Simulation summary

With r²SCAN+rVV10 with HSE06 band edges, we obtain for P4/nmm ThOS (001) on top of Fd-3m La2Sn2O7 (100) a valence offset (film less substrate) of 3.23 eV and a conduction offset (film less substrate) of 0.64 eV.
With r²SCAN+rVV10 with HSE06 band edges, we obtain for P63mc CdS (10-10) on top of P63/mmc InSe (0001) a valence offset (film less substrate) of -0.41 eV and a conduction offset (film less substrate) of 0.66 eV.
With r²SCAN+rVV10 with HSE06 band edges, we obtain for Cmce KO (110) on top of P42/mnm SnO2 (110), fit 4 a valence offset (film less substrate) of 1.59 eV and a conduction offset (film less substrate) of 2.97 eV.
With r²SCAN+rVV10 with HSE06 band edges, we obtain for I-42d MgGeP2 (110) on top of P63/mmc InGaO3 (10-12) a valence offset (film less substrate) of 2.20 eV and a conduction offset (film less substrate) of 0.99 eV.
Calculations on P-3m1 CaMg2N2(10-11) on P63mc ZnO(10-10) with r²SCAN+rVV10 with HSE06 band edges yield a valence offset (film less substrate) of 1.82 eV and a conduction offset (film less substrate) of 2.61 eV.
Calculations on R-3m KLaS2 (10-14) on top of R-3m KNdS2 (10-14) with r²SCAN+rVV10 with HSE06 band edges (remark: 4f levels left out) yield a valence offset (film less substrate) of -0.162 eV and a conduction offset (film less substrate) of 0.211 eV.
Calculations on Ia-3 Y2O3 (110) on top of F-43m GaP (110) with r²SCAN+rVV10 with HSE06 band edges yield a valence offset (film less substrate) of -2.94 eV and a conduction offset (film less substrate) of 0.52 eV.
With r²SCAN+rVV10 with HSE06 band edges, we obtain for C2/c LuNbO4 (22-1) on top of Fd-3m Si (111), fit 2 a valence offset (film less substrate) of -4.37 eV and a conduction offset (film less substrate) of -0.281 eV.
With HSE, we obtain for F-43m AlP(110) on F-43m AlAs(110) a valence offset (film less substrate) of -0.72 eV.
With r²SCAN+rVV10 with HSE06 band edges, we obtain for Fm-3m SrO(100) on Pca21 HfO2(100) a valence offset (film less substrate) of 1.05 eV and a conduction offset (film less substrate) of -0.212 eV.
With r²SCAN+rVV10 with HSE06 band edges, we obtain for P-3c1 Mg4Nb2O9 (0001) on top of P4/nmm BiOF (001) a valence offset (film less substrate) of 1.17 eV and a conduction offset (film less substrate) of 2.21 eV.
With r²SCAN+rVV10 with HSE06 band edges, we obtain for Fm-3m MgO (100) on top of I-42d MgSiAs2 (001) a valence offset (film less substrate) of -1.39 eV and a conduction offset (film less substrate) of 3.55 eV.
Calculations on P-6c2 BaTiSi3O9 (11-20) on top of I4/m Ba2CaWO6 (101) with r²SCAN+rVV10 with HSE06 band edges yield a valence offset (film less substrate) of -1.70 eV and a conduction offset (film less substrate) of -0.877 eV.
Calculations on Fd-3m La2Sn2O7 (100) on top of I-4 Cu2ZnSnS4 (001) with r²SCAN+rVV10 with HSE06 band edges yield a valence offset (film less substrate) of -1.87 eV and a conduction offset (film less substrate) of 1.24 eV.
Calculations on Cmc21 SrBi2Ta2O9 (110) on top of I-42d CuInSe2 (101) with r²SCAN+rVV10 with HSE06 band edges yield a valence offset (film less substrate) of -2.37 eV and a conduction offset (film less substrate) of 0.629 eV.
Calculations on Pbam Ca2SnO4 (111) on top of I-42d AgGaS2 (101) with r²SCAN+rVV10 with HSE06 band edges yield a valence offset (film less substrate) of -1.63 eV and a conduction offset (film less substrate) of 0.574 eV.